When orthorhombic La3Ga2Si3 in Cmcm is calculated with r²SCAN, the formation energy is -0.7 eV/atom.

When orthorhombic V4Mo3Rh in Pmmm is calculated with r²SCAN, the ratio of absorption cross-section to particle volume for a small sphere suspended in water at wavelengths of 400 to 700 nm is 9.8 μm²/μm³ and the ratio of absorption cross-section to particle volume for a small sphere suspended in water at wavelengths of 700 to 1350 nm is 2.8 μm²/μm³.

When tetragonal MgGaAlO4 in P4122 is calculated with r²SCAN (remark: signs depend on the cell's orientation), the r41 is 0.03 pm/V.

We ran GGA-PBE on Mn7SiO12 in I41/acd and found that its single-crystal elastic constant C33 is 279 GPa, its single-crystal elastic constant C44 is 75.7 GPa and its single-crystal elastic constant C66 is 57.1 GPa.

When monoclinic Ag6Se2S in C2/c is calculated with r²SCAN (remark: elastically unstable), the second-order elastic constant C46 is -1.6 GPa.

When V3Cr2GaSn2 in I4/m is calculated with r²SCAN, the G is 63 GPa and the modulus of elasticity in tension is 157 GPa.

When monoclinic C4H9CdCl3N2O in P21/c is calculated with r2SCAN+rVV10 shifted to the HSE06 gap, the long-wavelength refractive index is 1.69, the electronic part of the relative permittivity (εel) is 2.86, the optical constant n at 589 nm is 1.72, the Δn(λ → ∞) is 0.085, the birefringence at a wavelength of 589 nm is 0.091 and the Abbe number is 39.

We ran TPSS on BeCd3Te3S in R3m and found that its effective mass of electrons is 0.13 m_0.

When Ni3Sn-type Ti3In is calculated with r²SCAN (remark: without LO-TO splitting), the highest optical phonon frequency at Γ is 270 cm^-1.

We ran GGA-PBEsol on MgCd5S6 in C222 and found that its calculated bandgap is 1.4 eV.

We ran r2SCAN with spin–orbit coupling on free holes in rhombohedral MgPdF6 in R-3 (remark: The holes are so heavy that they may hop rather than move in bands, which the calculation assumes) and found that its Seebeck coefficient α for a doping density of 1e+18/cm³ at room temperature is 784 μV/K, its Seebeck coefficient α for a doping density of 1e+19/cm³ at room temperature is 586 μV/K, its Seebeck coefficient α for a doping density of 1e+20/cm³ at room temperature is 388 μV/K and its Seebeck coefficient α for a doping density of 1e+21/cm³ at room temperature is 194 μV/K.

We ran r²SCAN on orthorhombic Sr4RhTaO8 in Cmmm and found that its largest phonon frequency in the Brillouin zone is 887 cm^-1, its mean phonon frequency is 300 cm^-1, its Debye temperature from the first moment of the phonon density of states is 575 K, its widest gap in the phonon density of states is 40 cm^-1, its vibrational energy at 0 K is 55.8 meV atom⁻¹ and its constant-volume specific heat capacity at 298 K is 0.375 kJ/(kg K).

When monoclinic Fe4O(PO4)2 in P21/c is calculated with r2SCAN+U, the θCW is -135 K.

When tetragonal LaRhPO in P4/nmm is calculated with r²SCAN, the Bader volume averaged over La sites is 19.4 Å³, the Bader volume averaged over Rh sites is 17.3 Å³, the Bader volume averaged over P sites is 19.9 Å³ and the Bader volume averaged over O sites is 13.3 Å³.

We ran r2SCAN+rVV10 on (CH3NH3)2AgRuCl6 in P-1 and found that its net magnetic moment μ is 0.0 μB/atom.

When triclinic C18H36La2O18S6 in P-1 is calculated with r2SCAN+rVV10, the per-atom electron population of the occupied C(2p) states is 2.6, the centre of gravity of the occupied C 2p states with respect to the top of the valence band is -5.81 eV, the per-atom electron population of the occupied O(2p) states is 4.7, the centre of gravity of the occupied O 2p states with respect to the top of the valence band is -4.25 eV, the per-atom electron population of the occupied S(3p) states is 4.0 and the centre of gravity of the occupied S 3p states with respect to the top of the valence band is -2.40 eV.

We ran optB88-vdW on ScRhPt2 in P4/mmm (+2% uniaxial strain along [100]) and found that its D(E) averaged from about 0.2 eV below to about 0.2 eV above EF is 0.912 states/eV per atom, its Fermi velocity averaged over the Fermi surface is 3.952 10⁵ m/s, its ΔE vs. the undeformed cell is 3.855 meV atom⁻¹ and its uniaxial stress (tension positive) is 3.917 GPa.

We ran r²SCAN on tetragonal LaMg2Rh2 in I4/mmm and found that its plasma frequency is 4.16 eV, its rms band velocity at the Fermi level is 5.56 ×10⁵ m/s, its λ × ρ0 is 17.0 ×10⁻¹⁶ Ω m², its ωp,min is 3.57 eV, its highest plasma frequency ωp in any direction is 5.13 eV and its best-axis ρλ is 11.4 ×10⁻¹⁶ Ω m².

We ran HSE06 on triclinic Hf2ON2 in P1 and found that its calculated min. direct gap is 3.18 eV, its calculated Eg^SOC is 3.12 eV and its calculated minimum direct band gap with spin-orbit coupling is 3.18 eV.

When rhombohedral ZrTiSnS6 in R-3 (R-3 atomic arrangement with 100% mixed pairs) is calculated with PET-OMAD-S+D3(BJ) (machine-learned potential) (remark: doubtful: it relaxed to a cell whose proportions differ from the given one's by over 8%), the modulus of rigidity (Hill average) is 29.45 GPa, the Hill-averaged Young's modulus is 73.33 GPa, the highest zone-center phonon frequency of the computed cell is 369.9 cm^-1, the E − E(R3 ordering) is -0.410 meV atom⁻¹ and the ν_VRH is 0.245.

When monoclinic Sr3PdZn in P21/m is calculated with r²SCAN, the Bader volume averaged over Sr sites is 27.8 Å³, the Bader volume averaged over Pd sites is 46.6 Å³ and the Bader volume averaged over Zn sites is 44.5 Å³.

When triclinic C17H13BrClNO in P-1 is calculated with r2SCAN+rVV10, the zz component of the O electric-field-gradient tensor in its principal axis system is 13.8 ×10²¹ V/m², the EFG asymmetry parameter η at the O site is 0.76, the modulus of the oxygen nuclear quadrupole coupling e²Qq/h is 8.56 MHz, the highest NQR transition frequency for O is 2.36 MHz, the zz component of the N electric-field-gradient tensor in its principal axis system is -8.23 ×10²¹ V/m² and the EFG asymmetry parameter η at the N site is 0.35.

When Ga2VMoO6 in C2/c is calculated with r2SCAN+U, the Ga root mean square displacement (1D RMSD) at 0 K is 0.037 Å, the V root mean square displacement (1D RMSD) at 0 K is 0.038 Å, the Mo root mean square displacement (1D RMSD) at 0 K is 0.033 Å and the O root mean square displacement (1D RMSD) at 0 K is 0.055 Å.

We ran G₀W₀@r2SCAN on monoclinic Ti(TeO3)2 in P21/c (gap: G0W0) and found that its calculated G0W0 direct quasiparticle gap is 5.25 eV.

We ran r²SCAN on hexagonal Cd3Cr9S16 in P63mc and found that its formation energy is -1.0 eV/atom.

When tetragonal SrMg2PtPb in I4mm is calculated with r²SCAN, the lowest optical-branch frequency at the BZ center (negative for an imaginary mode) is 55.84 cm^-1.

We ran HSE06 on trigonal NaTl3(SeO4)2 in P-3m1 and found that its calculated bandgap is 4.5 eV.

When the (110) surface of SnP in I4mm (ending in SnP over SnP) is calculated with r²SCAN, the scalar surface stress ½ Tr f (positive if tensile) is 0.4 N/m.

When free holes in orthorhombic KMg(NH)(NH2) in Pnma is calculated with HSE06 with spin–orbit coupling, the Seebeck coefficient α for a doping density of 1e+18/cm³ at room temperature is 691 μV/K, the Seebeck coefficient α for a doping density of 1e+19/cm³ at room temperature is 492 μV/K, the Seebeck coefficient α for a doping density of 1e+20/cm³ at room temperature is 293 μV/K and the Seebeck coefficient α for a doping density of 1e+21/cm³ at room temperature is 85 μV/K.

When tetragonal La2Pt4GaP3 in P-4m2 is calculated with r²SCAN, the formation energy is -1.1 eV/atom.

We ran GGA-PBEsol on rhombohedral GeSiC2 in R3m and found that its cell volume per atom is 12 Å^3/atom.

When RbSnP in P63mc is calculated with r2SCAN with spin–orbit coupling, the r2SCAN gap with SOC is 1.07 eV.